First-principles data

N12 gives orthorhombic Co4NiAg3 (Cmmm) a unit-cell volume (Z = 2) of 207.8 Å³.
r2SCAN+rVV10 predicts that monoclinic C18H16FNO2 (P2_1) has a unit cell volume (Z = 2) of 716.7 Å³ and a volume per atom of 9.430 Å³.
PET-OMAD-S (machine-learned potential) gives tetragonal Hf3TiC2N2 (P4mm) a unit cell volume of 90.90 Å³ and a number of formula units Z of 1.
GGA-PBEsol predicts that PrZnSbO (P4/nmm) has a unit cell volume (Z = 2) of 157.4 Å³.